Simulation summary

PBEsol+D3 run on Mg2Cd3Se5 (I-4m2), +1% biaxial strain in the (001) plane, other dimensions held finished: E_strain = 1.939 meV atom⁻¹, mean biaxial stress (tension positive) = 1.138 GPa
PET-MAD-S 1.6 (machine-learned potential) run on InAgTe2O8 (#12), +1.5% biaxial strain in the (001) plane (remark: doubtful: it relaxed to a cell whose proportions differ from the given one's by over 8%) finished: E_strain = 1.804 meV atom⁻¹, mean biaxial stress (tension positive) = 1.240 GPa
EAM (force field) run on L12 Ni3Fe (Pm-3m), +4.5% biaxial strain in the (111) plane, other dimensions held finished: E_strain = 65.82 meV atom⁻¹, mean biaxial stress (tension positive) = 17.88 GPa
TM run on ZnMg2N2 (#139), +1% uniaxial strain along [100] finished: E_strain = 0.810 meV atom⁻¹, uniaxial tensile stress (negative in compression) = 2.319 GPa
GFN1-xTB (tight binding) run on Si4GeSn3 (#156), +1.6% biaxial strain in the (0001) plane, other dimensions held finished: E_strain = 5.713 meV atom⁻¹, mean biaxial stress (tension positive) = 2.135 GPa
DFT-LDA run on zinc-blende GaN, -1.2% biaxial strain in the (110) plane finished: E_strain = 4.231 meV atom⁻¹, mean biaxial stress (tension positive) = -5.123 GPa
CHGNet 0.3.0 (machine-learned potential) run on Heusler SnCuNi2, -1% biaxial strain in the (111) plane finished: E_strain = 1.353 meV atom⁻¹, mean biaxial stress (tension positive) = -1.539 GPa
SevenNet-l3i5+D3(BJ) (machine-learned potential) run on Mg5CaSe6 (#12), +1% biaxial strain in the (100) plane, other dimensions held finished: E_strain = 1.931 meV atom⁻¹, mean biaxial stress (tension positive) = 1.443 GPa
DFT-LDA run on RbBrF2 (P63/mmc), -1% biaxial strain in the (0001) plane finished: E_strain = 0.290 meV atom⁻¹, mean biaxial stress (tension positive) = -0.188 GPa
PET-OMat-S (machine-learned potential) run on MgCd2O3 (P-3m1), -1.5% biaxial strain in the (0001) plane finished: E_strain = 4.136 meV atom⁻¹, mean biaxial stress (tension positive) = -3.685 GPa
PET-OMAD-S (machine-learned potential) run on Al2InNP2 (#119), +1.5% shear strain between [100] and [001] finished: E_strain = 0.105 meV atom⁻¹, shear stress component = 0.431 GPa
PET-MAD-S 1.6 (machine-learned potential) run on PtIrFe6Ti8 (#139), -1% biaxial strain in the (110) plane finished: E_strain = 2.712 meV atom⁻¹, mean biaxial stress (tension positive) = -3.143 GPa
BEEF-vdW run on α-GaAgO2, -1.5% uniaxial strain along [1-100] finished: E_strain = 1.782 meV atom⁻¹, uniaxial tensile stress (negative in compression) = -2.824 GPa
r2SCAN+D3(BJ) run on C5N4 (#161), +6.75% shear strain between [1-100] and [11-20] finished: E_strain = 1.981 meV atom⁻¹, shear stress component = 0.653 GPa